Simulation summary

Q: What does LAK give for CdSnS<sub>2</sub> (space group P4/mmm)?
A: The unit cell volume is 94.76 Å³ and the number of formula units Z is 1.

Q: What does GGA-PBEsol give for Sr2ZrTiO6 (space group Amm2)?
A: The unit cell volume is 263.5 Å³, the number of formula units Z is 2 and the volume per atom is 13.18 Å³.

Q: What does r2SCAN+D3(BJ) give for baddeleyite-type NbNO?
A: The unit cell volume is 127.5 Å³, the number of formula units Z is 4 and the volume per atom is 10.63 Å³.

Q: What does PBE+U give for Na<sub>4</sub>FeO<sub>3</sub> (space group Cc)?
A: The unit cell volume (32 atoms) is 495.0 Å³ and the volume per atom is 15.47 Å³.

Task: estimate the r²SCAN result for CaAuBi<sub>2</sub> (space group P4/nmm).
Answer: unit cell volume 215.0 Å³ and number of atoms in the cell 8

Q: What does r²SCAN give for AgSH (space group P41)?
A: The unit cell volume (12 atoms) is 227.5 Å³.

Q: What does PBEsol+D3 give for Li2BaS2 (space group I4/mmm)?
A: The unit cell volume is 193.8 Å³ and the number of atoms in the cell is 10.

Task: estimate the PET-OMAD-S (machine-learned potential) result for B2 LuHg.
Answer: unit cell volume 46.29 Å³ and number of formula units Z 1